GeMgSr in Pnma, orthorhombic, Al$_\text{Mg}$, in the growth limit that most favours this defect / r2SCAN with HSE06 band edges (remark: further charges may be stable) / formation energy with Fermi level at valence band top (charge +1): 0.12 eV / formation energy with Fermi level at valence band top (charge 0): 0.51 eV
BaSO4 in Pnma, N on O's site, site 4c at 0.41 0.25 0.89, in the growth that favours it most / r2SCAN with HSE06 band edges / formation energy with Fermi level at valence band top (charge +2): 0.64 eV / formation energy with Fermi level at valence band top (charge +1): 1.77 eV / formation energy with Fermi level at valence band top (charge 0): 3.49 eV / formation energy with Fermi level at valence band top (charge -1): 6.46 eV
AlInSb$_2$ in R3m, rhombohedral, Al$_\text{In}$, in the growth limit that most favours this defect / r2SCAN+rVV10 with HSE06 band edges / formation energy with Fermi level at valence band top (charge 0): -0.04 eV
alumotantite (AlO$_4$Ta), Tm$_\text{Ta}$, in the growth limit that most favours this defect / r2SCAN with HSE06 band edges (remark: further charges may be stable) / formation energy with Fermi level at valence band top (charge -1): 4.95 eV / formation energy with Fermi level at valence band top (charge -2): 6.39 eV